DFT results

When Cs2BiOF5 (I4mm) is calculated with DFT (r2SCAN), the volume of the conventional unit cell (18 atoms) is 406.5 Å³.
When Rb2K2BeAs2 (R-3m) is calculated with DFT (PBEsol), the volume of the conventional unit cell (hexagonal axes, Z = 3) is 745.6 Å³ and the volume per atom is 35.50 Å³.
When WTe₃O₉ (P31c) is calculated with r2SCAN+rVV10, the volume of the conventional unit cell is 715.5 Å³ and the number of atoms in the cell is 52.
We ran r2SCAN+rVV10 on Ca2LaAgAsBr5 (P-3m1) and found that its volume of the conventional unit cell (20 atoms) is 614.4 Å³.
We ran DFT (PBEsol) on FeCo3PtNi3 (P-4m2) and found that its volume of the conventional unit cell (8 atoms) is 89.22 Å³.
We ran r2SCAN+rVV10 on Ca₈As₅Cl (I-4) and found that its volume of the conventional unit cell is 702.2 Å³ and its number of formula units Z is 2.
We ran DFT (PBEsol) on AlTaNi₂ (P4/mmm) and found that its volume of the conventional unit cell (Z = 1) is 51.01 Å³.
We ran DFT (r2SCAN) on Mg3STe2 (Imm2) and found that its volume of the conventional unit cell is 355.4 Å³, its number of formula units Z is 2 and its volume per atom is 29.61 Å³.
We ran SCAN on CsSmCdSe₃ (Cmcm) and found that its volume of the conventional unit cell (24 atoms) is 781.2 Å³.
We ran DFT (r2SCAN) on Cd₂Ge₂PAs₃ (C2) and found that its volume of the conventional unit cell is 392.3 Å³ and its number of formula units Z is 2.
We ran r2SCAN+U on FeAlF₅ (C2/m) and found that its volume of the conventional unit cell is 164.9 Å³ and its number of formula units Z is 2.
When BeCdSn2As4 (I-4) is calculated with PET-OMAD-S (machine-learned potential), the volume of the conventional unit cell (16 atoms) is 396.3 Å³.